Calculated properties

Within r²SCAN, Rh2PtIn (I-4m2) is found to have a unit cell volume of 124.2 Å³ and a number of formula units Z of 2. Within r²SCAN, aluminum fluoride (AlF3) (Imma) is found to have a unit cell volume of 382.4 Å³ and a number of atoms in the cell of 32. gallium phosphide (GaP) was studied in GFN1-xTB (tight binding), where its unit cell volume (8 atoms) equals 180.2 Å³. Within r²SCAN, the W-Pt-Zn compound WPt5Zn4 (P4/mmm) is found to have a unit cell volume of 144.1 Å³, a number of atoms in the cell of 10 and a volume per atom of 14.41 Å³.